First-principles data

BeCu₂S₄Si (space group I4̄2m) | DFT-HSE06 | HSE06 conduction-band complexity factor 3 | HSE06 conduction-band effective mass in the light-mass direction 0.41 m_0 | effective mass m* of electrons along the axis of largest mass from the HSE06 hybrid functional 3.34 m_0 | minimum same-k energy spacing from the lowest conduction band to the next near the conduction band minimum in HSE06 0.05 eV | assured Fermi surface complexity factor for electrons from HSE06 2.1 | assured conduction-band density of states effective mass at the HSE06 level 0.85 m_0
TmZnAsO (space group P4/nmm) | DFT-HSE06 (remark: without spin-orbit coupling) | HSE06 conduction-band complexity factor 1.2 | HSE06 conduction-band effective mass in the light-mass direction 0.26 m_0 | effective mass m* of electrons along the axis of largest mass from the HSE06 hybrid functional 1.14 m_0 | minimum same-k energy spacing from the lowest conduction band to the next near the conduction band minimum in HSE06 0.06 eV | assured Fermi surface complexity factor for electrons from HSE06 1.2 | assured conduction-band density of states effective mass at the HSE06 level 0.34 m_0
O₈Pb₆Sn (space group F4̄3m) | DFT-HSE06 | HSE06 conduction-band complexity factor 4 | HSE06 conduction-band effective mass in the light-mass direction 0.85 m_0 | effective mass m* of electrons along the axis of largest mass from the HSE06 hybrid functional 0.85 m_0 | minimum same-k energy spacing from the lowest conduction band to the next near the conduction band minimum in HSE06 0.81 eV | assured Fermi surface complexity factor for electrons from HSE06 4 | assured conduction-band density of states effective mass at the HSE06 level 2.13 m_0